DFT results

crystal, space group, case, functional, remark, result
monoclinic Te₂I, No. 12, -, PBEsol+D3, doubtful: the gap is so narrow that the bands may be crossed or inverted, calculated smallest direct gap 0.467 eV
orthorhombic BiMgSr₂Sb, No. 36, "Bi vacancy (V_Bi), in the growth environment that most promotes this defect", r²SCAN+rVV10 with HSE06 band edges, -, formation energy with Fermi level at valence band top (charge +3) 1.28 eV; formation energy with Fermi level at valence band top (charge +2) 0.55 eV; formation energy with Fermi level at valence band top (charge +1) 0.64 eV; formation energy with Fermi level at valence band top (charge 0) 1.62 eV; formation energy with Fermi level at valence band top (charge -1) 3.03 eV; formation energy with Fermi level at valence band top (charge -2) 4.54 eV
orthorhombic Fe₃B₂O₆, No. 58, -, HSE06, -, calculated least direct gap 3.23 eV
Nb4AlC3, P63/mmc, -, r²SCAN, -, bulk modulus 227 GPa
rhombohedral Ir₃Ca₂O₈, No. 166, -, r²SCAN, -, field gradient Vzz (Ca) -1.34 ×10²¹ V/m²; field gradient's asymmetry (Ca) 0.00; quadrupole coupling size (Ca) 1.32 MHz; highest NQR line (Ca) 0.282 MHz
orthorhombic AlTa₃C, No. 63, -, r²SCAN, -, mean Bader basin volume (Ta) 16.0 Å³; mean Bader basin volume (Al) 14.8 Å³; mean Bader basin volume (C) 11.2 Å³
hexagonal SnIrMg₂, No. 194, -, r²SCAN, "metallic, and in good metals electrons carry most of the heat", bulk over shear modulus 2.11; longitudinal sound speed 4.65 km/s; transverse sound speed 2.51 km/s; mean sound speed 2.80 km/s; Debye temperature 311 K; minimum lattice thermal conductivity 0.75 W/(m K)
monoclinic Sn₃Pd₂Ca₃, No. 12, -, r²SCAN, -, permittivity at 633 nm (ε1) -6.7; permittivity at 633 nm (ε2) 13
monoclinic PuBa₂TlO₆, No. 12, -, r²SCAN, -, mean electron effective mass 3.20 electron masses
ScMgAgAl, F-43m, -, r²SCAN, -, wavelength (dip in reflectance) 470 nm; reflectance (dip in reflectance) 38 %
A-site-ordered perovskite Ru₄Cu₃CaO₁₂, -, -, r²SCAN, -, formation energy -1.28 eV per atom
MgTiO₃(101̄4) [R3̄] on top of BaNb₂O₆(010) [C222₁], -, -, r²SCAN+rVV10 with HSE06 band edges, -, valence offset (film less substrate) -0.52 eV; conduction offset (film less substrate) 0.40 eV
monoclinic C₁₄H₁₂MnN₂O₆, No. 14, -, r²SCAN+rVV10, -, mean electron effective mass 10.00 electron masses
Ruddlesden-Popper Al₂Sm₂SrO₇, -, -, r²SCAN, -, electron Frohlich coupling 2.26; electron polaron binding 158 meV; electron polaron mass 0.93 m_e
monoclinic Cs₄OCl₂, No. 12, -, r²SCAN+rVV10, -, field gradient Vzz (O) -0.38 ×10²¹ V/m²; field gradient's asymmetry (O) 0.96; quadrupole coupling size (O) 0.238 MHz; highest NQR line (O) 0.063 MHz; field gradient Vzz (Cl) 1.35 ×10²¹ V/m²; field gradient's asymmetry (Cl) 0.13
tetragonal Fe₂MnCr, No. 99, -, r²SCAN, -, states at the Fermi level per eV per atom of its element (Cr 3d) 0.45; states at the Fermi level per eV per atom of its element (Mn 3d) 0.30; states at the Fermi level per eV per atom of its element (Fe 3d) 0.65
A15 Nb3Al, Pm-3n, "Rh substituting for Nb, 1 in 24", SOGGA, doubtful: it includes the strain energy of another functional's geometry, substitution energy -1.25 eV
cubic MnBi₂S₄, No. 227, -, r²SCAN+rVV10, without LO-TO splitting, highest zone-center phonon frequency 308 cm⁻¹
monoclinic Pt₂Ni₅Mo₂, No. 12, -, r²SCAN, -, colour CIELAB (L*) 86; colour CIELAB (a*) -1; colour CIELAB (b*) 1; colour CIELAB (C*) 1
(0001) hexagonal Mn₂GeC surface, No. 194, "top layer half a layer of Ge, then Mn", r²SCAN, -, work function 5.18 eV
triclinic RuY₆I₁₀, No. 2, -, r²SCAN+rVV10, -, bulk modulus 21 GPa
Sr2FeSbO6, I4/m, "(110) surface, ending in O over FeSbO2, from the bulk band edges", HSE06, -, surface ionization energy 6.65 eV
trigonal Hf₂UBa₃O₉, No. 164, -, HSE06, -, calculated least direct gap 2.15 eV
CsNa2TlCl4, P2/m, -, r²SCAN, doubtful, mean electron effective mass 1.15 electron masses